{"formula": "tetragonal Mn2 Sb1 Te1 Tl1", "sg": "I4_1md", "xc": "r²SCAN", "cell volume (Z = 4) [Å³]": 607.8}
{"formula": "tetragonal C1 O7 Ta2", "sg": "I4/mcm", "xc": "r²SCAN+rVV10", "cell volume (Z = 4) [Å³]": 559.6}
{"formula": "tetragonal ordered GeTe0.8Se0.2", "sg": "I4/mmm", "xc": "r²SCAN+rVV10", "cell volume [Å³]": 507.4, "number of atoms in the cell": 20}
{"formula": "CrTiHfN3", "sg": "Imm2", "xc": "PET-OMat-S (machine-learned potential)", "cell volume (Z = 2) [Å³]": 122.0, "volume per atom [Å³]": 10.17}